DFT results

Within r²SCAN+rVV10 with HSE06 band edges, oxygen on the arsenic site in K2LiInAs2 in Cmce, No. 64 (site 8f at 0 0.1 0.23) (remark: further charges may be stable) is found to have an E_ZPL (hole capture, initial charge -1) of 1.17 eV, a reorganization energy for hole capture by the q = -1 defect of 0.41 eV, an average phonon energy for hole capture in charge state -1 of 23 meV, a lower-bound Huang-Rhys factor for capture of a hole by the defect with charge -1 of 18.0, a classical activation energy for non-radiative capture of a hole by the defect with charge -1 of 0.35 eV and a luminescence peak if a centre of charge -1 captures a hole radiatively of 0.76 eV.
Within r²SCAN with HSE06 band edges, a vacant oxygen site in ScTiSbO6 in P-31c, No. 163 (remark: further charges may be stable) is found to have an E_ZPL (hole capture, initial charge 0) of 2.22 eV, a reorganization energy for hole capture by the q = 0 defect of 1.16 eV, an average phonon energy for hole capture in charge state 0 of 52 meV, a lower-bound Huang-Rhys factor for capture of a hole by the defect with charge 0 of 22.4, a classical activation energy for non-radiative capture of a hole by the defect with charge 0 of 0.24 eV and a luminescence peak if a centre of charge 0 captures a hole radiatively of 1.06 eV.
Si on N's site in CaCuN in P42/mmc was studied in r²SCAN with HSE06 band edges (remark: further charges may be stable), where its E_ZPL (hole capture, initial charge -1) equals 1.09 eV, its reorganization energy for hole capture by the q = -1 defect equals 0.15 eV, its luminescence peak if a centre of charge -1 captures a hole radiatively equals 0.94 eV and its emission FWHM at 300 K for hole capture in charge state -1 equals 0.21 eV.
Within r²SCAN+rVV10 with HSE06 band edges, Se vacancy in WMo3Se8 in P-6m2 (site 2h at 1/3 2/3 0.44) (remark: further charges may be stable) is found to have an E_ZPL (hole capture, initial charge -1) of 0.89 eV, a reorganization energy for hole capture by the q = -1 defect of 0.07 eV, a luminescence peak if a centre of charge -1 captures a hole radiatively of 0.82 eV and an emission FWHM at 300 K for hole capture in charge state -1 of 0.14 eV.